r²SCAN gives EuOs4B4 (P42/n) a ρ of 13.87 g cm⁻³, an E_hull (compound itself excluded from the hull) of -14 meV/atom, an E_coh of 6.97 eV/atom and a total DOS at the Fermi energy of 0.64 per eV per atom. r²SCAN gives VMo2N3 (No. 186) a ρ of 8.30 g cm⁻³, an E_coh of 5.84 eV/atom and a total DOS at the Fermi energy of 0.26 per eV per atom. r2SCAN+U gives W2Mo2N3F9 (No. 1) a ρ of 5.19 g cm⁻³ and an E_hull (compound itself excluded from the hull) of 48 meV/atom. r²SCAN gives BaSrAuBi (No. 129) a ρ of 7.73 g cm⁻³, an E_hull (compound itself excluded from the hull) of 13 meV/atom and an E_coh of 3.39 eV/atom. r²SCAN gives SrRh6As4 (I4/mmm) a ρ of 8.73 g cm⁻³, an E_hull (compound itself excluded from the hull) of -4 meV/atom, an E_coh of 4.87 eV/atom and a total DOS at the Fermi energy of 0.31 per eV per atom. r²SCAN gives Cs2AgSb (No. 63) (NSP calculation) a ρ of 4.84 g cm⁻³ and an E_coh of 2.20 eV/atom. r²SCAN predicts that full-Heusler Ni2ZrIn has a ρ of 8.72 g cm⁻³, an E_coh of 4.79 eV/atom and a total DOS at the Fermi energy of 0.80 per eV per atom. GGA-PBEsol gives Mg2HfCo4Si4 (No. 139) a ρ of 6.36 g cm⁻³ and a total DOS at the Fermi energy of 0.21 per eV per atom. GGA-PBE predicts that black phosphorus (P) (Cmce) has a ρ of 2.41 g cm⁻³, an E_hull (compound itself excluded from the hull) of 36 meV/atom and an E_coh of 3.48 eV/atom. Experimentally, it has a density of 2.69 g/cm³ (orthorhombic black) and a cohesive energy of 3.43 eV per atom (black phosphorus). r²SCAN predicts that Sc2TaNbO8 (No. 5) has a ρ of 6.164 g cm⁻³, a mean nearest-neighbour distance of 1.937 Å, a cell parameter a of 6.812 Å, a unit-cell parameter b of 10.59 Å, a length of lattice vector c of 4.950 Å and a conventional unit-cell parameter β of 132.1 °. r2SCAN+U predicts that Li17Mn7SeO25 (No. 8) has a ρ of 3.94 g cm⁻³ and an E_hull (compound itself excluded from the hull) of 35 meV/atom. r²SCAN gives rock-salt SrO (Fm-3m) a ρ of 5.01 g cm⁻³, an E_hull (compound itself excluded from the hull) of -830 meV/atom and an E_coh of 5.29 eV/atom. Measurements on it find a density of 5.05 g/cm³ (cubic) and a cohesive energy of 5.19 eV per atom. GGA-PBE gives CdFe2F6 (No. 12) a ρ of 4.66 g cm⁻³, an E_hull (compound itself excluded from the hull) of 21 meV/atom and an E_coh of 3.95 eV/atom. r²SCAN predicts that PdPtSi (No. 119) has a ρ of 11.89 g cm⁻³, an E_hull (compound itself excluded from the hull) of 30 meV/atom, an E_coh of 5.53 eV/atom and a total DOS at the Fermi energy of 0.31 per eV per atom. r²SCAN gives TiPtAl (No. 194) (NSP calculation) a ρ of 9.81 g cm⁻³, an E_coh of 5.63 eV/atom and a total DOS at the Fermi energy of 0.62 per eV per atom. r²SCAN gives SrMn2O4 (No. 65) a ρ of 5.08 g cm⁻³ and an E_coh of 5.09 eV/atom. r²SCAN predicts that La3Al4 (No. 71) has a ρ of 4.41 g cm⁻³, an E_hull (compound itself excluded from the hull) of 49 meV/atom, an E_coh of 4.19 eV/atom and a total DOS at the Fermi energy of 0.61 per eV per atom. GGA-PBE gives K2PtC2 (P-3m1) a ρ of 4.02 g cm⁻³, an E_hull (compound itself excluded from the hull) of -32 meV/atom and an E_coh of 4.70 eV/atom. r²SCAN predicts that La2AgSBr5 (No. 8) has a ρ of 5.13 g cm⁻³ and an E_coh of 4.19 eV/atom. GGA-PBE gives ScMg2H6 (No. 139) a ρ of 2.05 g cm⁻³, an E_hull (compound itself excluded from the hull) of 70 meV/atom, an E_coh of 2.58 eV/atom and a total DOS at the Fermi energy of 0.18 per eV per atom. GGA-PBE predicts that B1 ThAs has a ρ of 9.39 g cm⁻³, an E_coh of 6.02 eV/atom and a total DOS at the Fermi energy of 0.70 per eV per atom. r²SCAN predicts that La2MgTcO6 (No. 14) has a ρ of 6.57 g cm⁻³, an E_hull (compound itself excluded from the hull) of -55 meV/atom and an E_coh of 6.34 eV/atom. r2SCAN+D4 gives HgSO4 (No. 31) a ρ of 6.48 g cm⁻³ and an E_hull (compound itself excluded from the hull) of -74 meV/atom. Experiment gives HgSO4 (Pmn21) a density of 6.47 g/cm³ (rhombic, 293 K). r2SCAN+rVV10 predicts that LiCoMoCl6 (No. 34) has a ρ of 3.24 g cm⁻³, an E_hull (compound itself excluded from the hull) of 41 meV/atom and an E_coh of 3.63 eV/atom.